## Mg₂ZnAsP [P2/m]
DFT-r2SCAN results
ε_inf: 10.08
frequency of the lowest Γ-point optical mode: 60 1/cm
highest zone-centre phonon wavenumber with the longitudinal-optical (LO) correction: 388 1/cm
average frequency ω_avg of the polar lattice vibrations: 128 1/cm

## SrLa₂Sc₂O₇ [I4/mmm]
DFT-r2SCAN results
ε_inf: 4.37
frequency of the lowest-lying optical mode: -4 1/cm
highest zone-centre phonon wavenumber with the longitudinal-optical (LO) correction: 745 1/cm